With GGA-PBEsol, we obtain for CsGaCl₃ in #2 a unit-cell edge length b of 7.113 Å, a lattice constant c of 8.334 Å, a mass density of 3.017 g cm⁻³ and a mean nearest-neighbour (NN) spacing of 2.488 Å.